Measured properties

FeTiO3 (ilmenite, R-3, hexagonal axes, 30 atoms per cell, 298 K, neutron diffraction) | lab-measured | unit cell volume 317.9 Å³
CoHf2 (Fe3W3 type, Fd-3m, 96 atoms per cell) | lab-measured | unit cell volume 1757 Å³